Calculated properties

AuLa$_{5}$Se$_{8}$ (space group #82) was studied in r2SCAN+rVV10, where its unit-cell volume (28 atoms) equals 735.0 Å³. OTi$_{6}$ (space group #163) was studied in r²SCAN, where its unit-cell volume equals 212.9 Å³, its number of atoms in the cell equals 14 and its volume per atom equals 15.21 Å³. CuPt (space group #221) was studied in vdW-DF2, where its unit-cell volume equals 30.52 Å³ and its number of formula units Z equals 1. Within GFN1-xTB (tight binding), GeSi$_{3}$Sn$_{4}$ (space group #160) is found to have a unit-cell volume (hexagonal axes, 24 atoms) of 666.3 Å³.